Computed values

formula & symmetry & functional & result \\
\hline
MgCN2 (magnesium cyanamide) & R-3m & HSE06 & cell volume (hexagonal axes) 130.9 Å³; number of atoms in the cell 12 \\
C2Sc4SeSn & P-6m2 & LDA & cell volume 132.3 Å³; number of atoms in the cell 8 \\
Sc2HgH2 & I4/mmm & r2SCAN & cell volume 137.3 Å³; number of formula units Z 2 \\
Sn3SSe2 & Cmmm & PBEsol & cell volume (Z = 4) 613.3 Å³ \\
spinel FeO4V2 & - & BEEF-vdW & cell volume 607.6 Å³; number of formula units Z 8 \\
Ag2NiTe6V2 & P-1 & r2SCAN+rVV10 & cell volume (Z = 1) 290.5 Å³ \\
N2SbSe2 & C2/m & HSE06+D3(BJ) & cell volume 244.9 Å³; number of formula units Z 2; volume per atom 24.49 Å³ \\
Si2MoVN4 & P3m1 & HSE06 & cell volume (8 atoms) 86.23 Å³ \\
CoRuSi3V & Pmm2 & r2SCAN & cell volume (6 atoms) 83.95 Å³; volume per atom 13.99 Å³ \\
KCN & P4/mmm & r2SCAN & cell volume (Z = 4) 223.0 Å³; volume per atom 18.58 Å³ \\
Cu2PS6Sb & Cm & HSE06 & cell volume 485.0 Å³; number of formula units Z 2 \\
Br6Cu2Te & R-3 & rev-vdW-DF2 & cell volume (hexagonal axes) 770.7 Å³; number of atoms in the cell 27; volume per atom 28.55 Å³ \\
CaH2O2 & P-3m1 & LDA & cell volume (5 atoms) 49.80 Å³ \\
LuZnGaO4 & P2/m & r2SCAN & cell volume (Z = 2) 167.0 Å³ \\
Au2ClI5Na4 & C2/m & r2SCAN & cell volume 735.1 Å³; number of formula units Z 2 \\
Br2Cs & C2/m & LDA & cell volume (Z = 4) 466.7 Å³ \\
F12Ni3Sr2 & R-3 & r2SCAN+U & cell volume (hexagonal axes) 666.6 Å³; number of atoms in the cell 51 \\
Ba2Bi2Sn & Cmc21 & PET-MAD-S 1.6 (machine-learned potential) & cell volume (Z = 4) 813.0 Å³ \\
CsCl-type CsI & Pm-3m & PBEsol+D3(BJ) & cell volume (2 atoms) 85.16 Å³ \\
InN & F-43m & PET-OMAD-S (machine-learned potential) & cell volume (Z = 4) 124.3 Å³ \\
HfSn3Ti3Zr2 & Amm2 & PBEsol & cell volume 363.0 Å³; number of atoms in the cell 18 \\
N2STi2 & P63/mmc & r2SCAN & cell volume 120.4 Å³; number of formula units Z 2 \\
O3VZn & C2/c & r2SCAN+U & cell volume 431.6 Å³; number of atoms in the cell 40 \\
AlInN3Sc & Cm & PBEsol & cell volume 260.3 Å³; number of formula units Z 4 \\
Ba2PbO4 & Pbam & PBE & cell volume 257.4 Å³; number of atoms in the cell 14 \\
Zr2TaSb & P4/mmm & r2SCAN & cell volume (4 atoms) 84.25 Å³ \\
B2NbTi & Amm2 & r2SCAN & cell volume 87.92 Å³; number of formula units Z 2 \\
majindeite (Mg2Mo3O8) & - & r2SCAN & cell volume (Z = 2) 284.4 Å³ \\
AlCu2LaMg & I-4m2 & vdW-DF3-opt2 & cell volume (10 atoms) 194.6 Å³; volume per atom 19.46 Å³ \\
CrB-type NbB & Cmcm & rSCAN & cell volume 91.07 Å³; number of formula units Z 4 \\
Bi2Ca3In6Sb & C2/m & LDA & cell volume (24 atoms) 618.1 Å³ \\
Mn5(HAsO4)2(AsO4)2·4H2O & C2/c & r2SCAN+U & cell volume (156 atoms) 1641 Å³ \\